Calculated properties

r2SCAN gives Ba<sub>3</sub>Zn<sub>2</sub>As<sub>4</sub> (space group #12) a conventional cell volume of 506.7 Å³ and a number of atoms in the cell of 18.